First-principles data

Crystal; Symmetry; Functional; Volume [Å³/atom]
La3Pt4 intermetallic; #148; r2SCAN; 23